DFT results

Task: estimate the M08-HX result for Sr2CuCrO3S in #59 (spin-parallel state) (remark: doubtful).
Answer: computed VBM–CBM gap 5.21 eV

Task: estimate the DFT (r2SCAN) result for Al(OH)3 in P212121.
Answer: elastic stiffness constant C44 80.0 GPa, elastic stiffness constant C55 83.6 GPa and elastic stiffness constant C66 110 GPa